Formula & Symmetry & Case & Functional & Surface energy γ [J m-2] \\
\hline
PbMg$_5$(10$\bar{1}$0) & P$\bar{6}$2m & 4.8 Å film & PET-MAD-S 1.6 (machine-learned potential) & 0.8 \\